Compound; Symmetry; Method; Result
CaLa3; Pm-3m; PBE; volume of the unit cell (4 atoms) 151.8 Å³
CrTeBr; P-1, #2; rVV10; volume of the unit cell (Z = 2) 161.7 Å³
Hf2TiRh3; P4/mmm, #123; r2SCAN; volume of the unit cell (Z = 1) 97.98 Å³
Ir; -; PBE; "volume of the unit cell (4 atoms) 58.10 Å³; volume per atom 14.52 Å³"
La5Ni2PtGa2Si3BrF; R3m, #160; r²SCAN+rVV10; "volume of the unit cell (hexagonal axes, Z = 3) 1005 Å³; volume per atom 22.34 Å³"
HfZr2VSe8; C2/m, #12; PBE+D3(BJ); "volume of the unit cell 546.5 Å³; number of atoms in the cell 24"
CaScSe2; P4/nmm, #129; r2SCAN; "volume of the unit cell 183.8 Å³; number of atoms in the cell 8; volume per atom 22.98 Å³"
Fe2PtPdGaSi; P4mm, #99; PBEsol; "volume of the unit cell 79.24 Å³; number of formula units Z 1"